chalcopyrite GaAgS$_{2}$
functional: r2SCAN meta-GGA
unit-cell volume (Z = 4): 344.3 Å³

InCr$_{2}$ (space group #139)
functional: DFT (PBEsol)
conventional cell volume: 84.65 Å³
number of formula units Z: 2
volume per atom: 14.11 Å³

MoRe$_{2}$S$_{4}$Se$_{2}$ (space group #187)
functional: HSE06+D3(BJ)
remark: doubtful
cell volume (Z = 1): 163.4 Å³

AgCo (space group #129)
functional: DFT (PBE)
cell volume: 57.92 Å³
number of formula units Z: 2
volume per atom: 14.48 Å³

SiGe (space group R3m)
functional: AM05
unit cell volume (hexagonal axes): 523.4 Å³
number of formula units Z: 12

ScCuSe$_{2}$ (space group #156)
functional: DFT (PBEsol)
unit cell volume (4 atoms): 80.92 Å³

YAsO$_{3}$ (space group #160)
functional: LAK
cell volume (hexagonal axes): 265.3 Å³
number of formula units Z: 3
volume per atom: 17.68 Å³

SeO3 (space group R-3)
functional: r²SCAN+rVV10
unit cell volume (hexagonal axes, 24 atoms): 276.2 Å³

In4AlAsSb4 (space group R3m)
functional: HSE06 hybrid DFT
conventional cell volume (hexagonal axes): 976.4 Å³
number of formula units Z: 3

Au (space group Fm-3m)
functional: r2SCAN meta-GGA
cell volume V (4 atoms): 70.26 Å³

Sn$_{15}$Zn$_{16}$TeO$_{48}$ (space group #1)
functional: r²SCANh
unit cell volume: 896.8 Å³
number of formula units Z: 1

SnIrRhHf (space group #216)
functional: HISS
cell volume V: 267.5 Å³
number of atoms in the cell: 16

delta-VN
functional: WC
unit cell volume: 68.64 Å³
number of atoms in the cell: 8

pyrochlore Re$_{2}$Cd$_{2}$O$_{7}$
functional: r²SCAN+rVV10
cell volume V: 1060 Å³
number of atoms in the cell: 88

Sn$_{6}$CuAu$_{4}$Ag (space group #146)
functional: DFT (PBEsol)
unit cell volume (hexagonal axes): 786.3 Å³
number of atoms in the cell: 36

CuAu-ordered AlGaN$_{2}$
functional: SevenNet-l3i5 (machine-learned potential)
cell volume V: 44.66 Å³
number of atoms in the cell: 4
volume per atom: 11.16 Å³